DFT results

Within DFT-r2SCAN, Hf3N4 (hafnium(IV) nitride) (#166) is found to have an E_coh (SOC) of 7.11 eV/atom.